| formula | symmetry | theory | Sc 3d electron count per atom (filled states) | band center ε_3d − E$_F$ of occupied Sc states [eV] | Ni 3d electron count per atom (filled states) | band center ε_3d − E$_F$ of occupied Ni states [eV] | Zn 3d electron count per atom (filled states) | band center ε_3d − E$_F$ of occupied Zn states [eV] |
|---|---|---|---|---|---|---|---|---|
| Sc11Ni4Zn9 | Cmmm | r2SCAN meta-GGA | 2.1 | -1.65 | 8.9 | -2.18 | 9.9 | -7.12 |